CrNbC2 [P-6m2, No. 187] by PBE → volume of the conventional unit cell 39.94 Å³, number of atoms in the cell 4, volume per atom 9.984 Å³